an InₓGa₁₋ₓAs (x = 0.3125)/Al₀.₈₇₅Ga₀.₁₂₅As₀.₉₃₇₅Sb₀.₀₆₂₅ heterostructure, pseudomorphic on GaAs(001) was studied in HSE06 with spin–orbit coupling, where its conduction band offset ΔEc (positive if lower in In₀.₃₁₂₅Ga₀.₆₈₇₅As) equals 0.434 eV, its valence band offset ΔEv (positive if lower in Al₀.₈₇₅Ga₀.₁₂₅As₀.₉₃₇₅Sb₀.₀₆₂₅) equals 0.464 eV, its calculated band gap Eg of In₀.₃₁₂₅Ga₀.₆₈₇₅As equals 0.878 eV and its calculated band gap Eg of Al₀.₈₇₅Ga₀.₁₂₅As₀.₉₃₇₅Sb₀.₀₆₂₅ equals 1.78 eV.

HgZn(SeCN)₄ (space group I-4, #82) was studied in HSE06, where its calculated min. direct gap equals 3.65 eV, its calculated fundamental gap including spin–orbit effects equals 3.28 eV and its calculated lowest direct energy gap with spin–orbit effects equals 3.63 eV.

Li₂BaCrO₄ (space group I-42m, #121) (ferromagnetic alignment) was studied in r2SCAN, where its largest atomic spin magnetic moment equals 1.509 Bohr magnetons.

Rb3InS3 (space group C2/m) (at 300 K) was studied in r2SCAN+rVV10, where its a-axis phonon thermal conductivity κph equals 0.81 W/mK, its lattice thermal conductivity along [010] equals 0.56 W/mK and its lattice part of the thermal conductivity along c equals 0.71 W/mK.

Within r2SCAN, Sr₅CaAl₂O₈F₂ (space group Fmm2, #42) is found to have a square of the largest thickness-shear coupling factor k of 0.8 %, a max. e31,f (clamped film) of 0.37 C m⁻² and a maximum energy harvesting figure of merit of 0.97 GPa.

Sc6Si2TeSe3 (space group C2/m) was studied in r2SCAN, where its imaginary part of the interband dielectric function at 0.5 eV equals 6.2, its imaginary part of the interband dielectric function at 0.75 eV equals 12, its imaginary part of the interband dielectric function at 1 eV equals 10, its imaginary part of the interband dielectric function at 1.25 eV equals 12, its imaginary part of the interband dielectric function at 1.5 eV equals 13 and its imaginary part of the interband dielectric function at 2 eV equals 11.

Within PBEsol+D3(BJ), BiNO₂F₆ (space group Cmmm, #65) (at 6 GPa) (remark: without LO-TO splitting) is found to have a maximum zone-center phonon frequency (no LO-TO splitting) of 2353 1/cm.

The 155Gd Mössbauer effect in GdFeCoSi₂ (space group I-4m2, #119) was studied in r2SCAN, where its Gd Mössbauer isomer shift with respect to a source in SmPd₃ equals 0.47 mm/s, its gadolinium nuclear quadrupole coupling e²Qq equals -4.06 mm/s, its gadolinium electric field gradient (Vzz) equals -9.22 ×10²¹ V/m² and its EFG asymmetry parameter η at the Gd site equals 0.00.

Within HLE16, InGaSe2 (space group P21/m) (remark: doubtful) is found to have an average high-frequency dielectric constant of 6.304 and a n_avg (long-wavelength limit, mean over directions) of 2.511.

Experimentally, LaCoAl4 (Pmma) has a density of 4.61 g/cm³ (orthorhombic). LaCoAl4 (space group Pmma) was studied in r2SCAN, where its density equals 4.68 g cm⁻³, its formation energy ΔEcp relative to the most competing phases equals -3 meV/atom, its atomization energy per atom equals 4.34 eV per atom and its electronic DOS g(EF) equals 0.20 per eV per atom.

Within r2SCAN+U+rVV10, Na2MnAuBr6 (space group P1) is found to have an absolute value of the spin moment μS at the Mn site (SOC included) of 4.16 Bohr magnetons and a total ms (with SOC) of 4.03 μB per formula unit.

Within r2SCAN+rVV10, Ag₃TaTe₄ (space group P-43m, #215) is found to have a calculated bandgap energy of 1.42 eV.